Calculated properties

r²SCAN+U predicts that Fe<sub>3</sub>YSr<sub>2</sub>O<sub>8</sub> [P4/mmm, #123] has a cell volume (14 atoms) of 174.9 Å³.